Computed values

Crystal & Symmetry & Case & Functional & Remark & Shear sound speed (polycrystalline) [km/s] & θ$_D$ from elastic constants [K] \\
\hline
CuPt$_4$Ni$_3$ & I4/mmm, No. 139 & - & PBEsol & - & 2.400 & 341.1 \\
Ni$_4$InSn$_7$ & Amm2, No. 38 & - & PET-OMat-S (machine-learned potential) & - & 2.005 & 249.5 \\
NaCaIrH$_6$ & P4/nmm, No. 129 & - & MACE-MPA-0 (machine-learned potential) & - & 2.541 & 380.1 \\
Cd4ZnSe2Te3 & Imm2 & - & PBEsol & - & 1.671 & 179.1 \\
LiCoBr$_4$ & I$\bar{4}$, No. 82 & - & r2SCAN & - & 1.113 & 117.2 \\
Be$_6$Mn$_8$Si$_6$O$_{24}$SeS & P23, No. 195 & - & r2SCAN & not the ground state & 3.722 & 536.5 \\
Ca2AgBiSe4 & P2/m & - & r2SCAN & - & 2.158 & 242.6 \\
BeZn$_2$S$_3$ & Imm2, No. 44 & - & vdW-DF3-opt2 & - & 3.368 & 429.4 \\
ZrCrAs & Pnma & on the lattice of ZrCrP & r2SCAN & - & 3.724 & 495.6 \\
Cu$_2$HgSnS$_2$Te$_2$ & C2, No. 5 & - & PBEsol & - & 1.836 & 210.4 \\